Calculations on Cs3Sb2I9 in P-3m1 with BEEF-vdW yield a cell volume (14 atoms) of 717.2 Å³. Calculations on TiZrSc4Ba2O12 in Pm, monoclinic with DFT-PBEsol yield a cell volume of 249.1 Å³, a number of formula units Z of 1 and a volume per atom of 12.46 Å³. With PET-OMAD-S (machine-learned potential), we obtain for GaIn2Ag3Se6 in C2/m, monoclinic a cell volume (24 atoms) of 504.3 Å³ and a volume per atom of 21.01 Å³. With PET-MAD-S 1.6 (machine-learned potential), we obtain for Sn7S6Te in R-3m, rhombohedral a cell volume (hexagonal axes) of 1081 Å³ and a number of atoms in the cell of 42. Calculations on SnAg2CaS4 in I-42m, tetragonal with MACE-MPA-0+D3(BJ) (machine-learned potential) (remark: doubtful: it relaxed to a cell whose proportions differ from the given one's by over 8%) yield a cell volume (16 atoms) of 395.9 Å³. Calculations on Pt7Al in Fm-3m with DFT-PBEsol yield a cell volume of 474.5 Å³ and a number of formula units Z of 4. With DFT-r2SCAN, we obtain for HgCa2NAs in P4/mmm, tetragonal a cell volume (5 atoms) of 102.0 Å³. With DFT-PBE, we obtain for TaSbO5 in I4mm, tetragonal a cell volume of 266.2 Å³ and a number of atoms in the cell of 14.